Simulation summary

Formula, Space group, Theory, Result
Na3Mg2F7, #139, r2SCAN + spin-orbit coupling, valence spin splitting 0.00 meV; valence spin splitting coefficient α 0.00 eV Å; conduction spin splitting 0.00 meV; conduction spin splitting coefficient α 0.00 eV Å
RuPS, P21, r2SCAN + spin-orbit coupling, valence spin splitting 0.00 meV; conduction spin splitting 6 meV; conduction spin splitting coefficient α 0.07 eV Å
lithium yttrium borate, #14, r2SCAN + spin-orbit coupling, valence spin splitting 0.00 meV; valence spin splitting coefficient α 0.00 eV Å; conduction spin splitting 0.00 meV; conduction spin splitting coefficient α 0.00 eV Å
Ba4Ga2O7, #14, r2SCAN + spin-orbit coupling, valence spin splitting 0.00 meV; valence spin splitting coefficient α 0.00 eV Å; conduction spin splitting 0.00 meV; conduction spin splitting coefficient α 0.00 eV Å
LiMgInMo3O12, #2, r2SCAN + spin-orbit coupling, valence spin splitting 0.00 meV; valence spin splitting coefficient α 0.00 eV Å; conduction spin splitting 0.00 meV; conduction spin splitting coefficient α 0.00 eV Å
ordered Ba0.5Ca0.5F2, #123, r2SCAN + spin-orbit coupling, valence spin splitting 0.00 meV; valence spin splitting coefficient α 0.00 eV Å; conduction spin splitting 0.00 meV; conduction spin splitting coefficient α 0.00 eV Å
CaSn2O2(PO4)2, Fddd, r2SCAN + spin-orbit coupling, valence spin splitting 0.00 meV; valence spin splitting coefficient α 0.00 eV Å; conduction spin splitting 0.00 meV; conduction spin splitting coefficient α 0.00 eV Å
BaLa2Te4, #63, r2SCAN + spin-orbit coupling, valence spin splitting 0.00 meV; valence spin splitting coefficient α 0.00 eV Å; conduction spin splitting 0.00 meV; conduction spin splitting coefficient α 0.00 eV Å
ScInO3, P63/mmc, r2SCAN + spin-orbit coupling, valence spin splitting 0.00 meV; valence spin splitting coefficient α 0.00 eV Å; conduction spin splitting 0.00 meV; conduction spin splitting coefficient α 0.00 eV Å
K3NpO4(O2), #14, r2SCAN + spin-orbit coupling, valence spin splitting 0.00 meV; valence spin splitting coefficient α 0.00 eV Å; conduction spin splitting 0.00 meV; conduction spin splitting coefficient α 0.00 eV Å
BaBe2Si2O7, Pmn21, r2SCAN + spin-orbit coupling, valence spin splitting 0.00 meV; conduction spin splitting 0.00 meV
lithium tetrafluoroaluminate, #15, r2SCAN + spin-orbit coupling, valence spin splitting 0.00 meV; valence spin splitting coefficient α 0.00 eV Å; conduction spin splitting 0.00 meV; conduction spin splitting coefficient α 0.00 eV Å
C18H16FNO2, #4, r2SCAN + spin-orbit coupling, valence spin splitting 0.00 meV; conduction spin splitting 0.00 meV
LiSrBr3, #15, r2SCAN + spin-orbit coupling, valence spin splitting 0.00 meV; valence spin splitting coefficient α 0.00 eV Å; conduction spin splitting 0.00 meV; conduction spin splitting coefficient α 0.00 eV Å
Cs2LiCdBr5, Cmc21, r2SCAN + spin-orbit coupling, valence spin splitting 0.00 meV; valence spin splitting coefficient α 0.05 eV Å; conduction spin splitting 0.00 meV
C32H16GeI2N8, #2, r2SCAN + spin-orbit coupling, valence spin splitting 0.00 meV; valence spin splitting coefficient α 0.00 eV Å; conduction spin splitting 0.00 meV; conduction spin splitting coefficient α 0.00 eV Å
Ba3GeSe4, #6, r2SCAN + spin-orbit coupling, valence spin splitting 7 meV; valence spin splitting coefficient α 0.16 eV Å; conduction spin splitting 83 meV
C17H11NO4, #2, r2SCAN + spin-orbit coupling, valence spin splitting 0.00 meV; valence spin splitting coefficient α 0.00 eV Å; conduction spin splitting 0.00 meV; conduction spin splitting coefficient α 0.00 eV Å
Sr2GeSe2S2, #11, r2SCAN + spin-orbit coupling, valence spin splitting 0.00 meV; valence spin splitting coefficient α 0.00 eV Å; conduction spin splitting 0.00 meV; conduction spin splitting coefficient α 0.00 eV Å
potassium tetrafluoroaluminate, #127, r2SCAN + spin-orbit coupling, valence spin splitting 0.00 meV; valence spin splitting coefficient α 0.00 eV Å; conduction spin splitting 0.00 meV; conduction spin splitting coefficient α 0.00 eV Å
ThH2I2, #166, r2SCAN + spin-orbit coupling, valence spin splitting 0.00 meV; valence spin splitting coefficient α 0.00 eV Å; conduction spin splitting 0.00 meV; conduction spin splitting coefficient α 0.00 eV Å
Sr3Ac2UP6, #12, r2SCAN + spin-orbit coupling, valence spin splitting 0.00 meV; valence spin splitting coefficient α 0.00 eV Å; conduction spin splitting 0.00 meV; conduction spin splitting coefficient α 0.00 eV Å
FrLuF4, #15, r2SCAN + spin-orbit coupling, valence spin splitting 0.00 meV; valence spin splitting coefficient α 0.00 eV Å; conduction spin splitting 0.00 meV; conduction spin splitting coefficient α 0.00 eV Å
ordered Sr0.5Ca0.5GeN2, #82, r2SCAN + spin-orbit coupling, valence spin splitting 0.00 meV; conduction spin splitting 0.00 meV
TiTa(PO4)3, #161, r2SCAN + spin-orbit coupling, valence spin splitting 0.00 meV; conduction spin splitting 0.00 meV
zinc orthoborate, #2, r2SCAN + spin-orbit coupling, valence spin splitting 0.00 meV; valence spin splitting coefficient α 0.00 eV Å; conduction spin splitting 0.00 meV; conduction spin splitting coefficient α 0.00 eV Å
C26H30O10, #2, r2SCAN + spin-orbit coupling, valence spin splitting 0.00 meV; valence spin splitting coefficient α 0.00 eV Å; conduction spin splitting 0.00 meV; conduction spin splitting coefficient α 0.00 eV Å
Rb7NbAs4, #31, r2SCAN + spin-orbit coupling, valence spin splitting 6 meV; valence spin splitting coefficient α 0.13 eV Å; conduction spin splitting 13 meV
C26H28N4O10, #2, r2SCAN + spin-orbit coupling, valence spin splitting 0.00 meV; valence spin splitting coefficient α 0.00 eV Å; conduction spin splitting 0.00 meV; conduction spin splitting coefficient α 0.00 eV Å
Sr6CdSn(BO3)6, #148, r2SCAN + spin-orbit coupling, valence spin splitting 0.00 meV; valence spin splitting coefficient α 0.00 eV Å; conduction spin splitting 0.00 meV; conduction spin splitting coefficient α 0.00 eV Å
orthorhombic dicalcium germanide, -, r2SCAN + spin-orbit coupling, valence spin splitting 0.00 meV; valence spin splitting coefficient α 0.00 eV Å; conduction spin splitting 0.00 meV; conduction spin splitting coefficient α 0.00 eV Å
C15H15NO3, P21, r2SCAN + spin-orbit coupling, valence spin splitting 0.00 meV; conduction spin splitting 0.00 meV